* Ag9Cu (C2/m): EAM (force field) cell volume (20 atoms) 331.7 Å³, volume per atom 16.58 Å³
* Mg4CdPdAs4 (Pm): PBEsol cell volume (Z = 1) 203.6 Å³
* Ca8Hg6AlCd (Cmmm): SevenNet-l3i5 (machine-learned potential) cell volume (32 atoms) 877.2 Å³, volume per atom 27.41 Å³
* MgPtSn (R-3m): r2SCAN cell volume (hexagonal axes, 18 atoms) 379.3 Å³, volume per atom 21.07 Å³
* BaGa3AlThN6 (P1): PBEsol cell volume (12 atoms) 166.8 Å³
* KYBe2F8 (R32): HSE06 cell volume (hexagonal axes) 537.5 Å³, number of atoms in the cell 36, volume per atom 14.93 Å³
* PrRuGe (P4/nmm): r2SCAN cell volume 129.2 Å³, number of formula units Z 2, volume per atom 21.53 Å³
* YAl2N3 (Imm2): PBEsol cell volume 150.2 Å³, number of formula units Z 2